When SrPdP (space group P63/mmc) is calculated with optB88-vdW, the lowest optical phonon frequency at Γ (imaginary shown as negative) is 69.86 1/cm.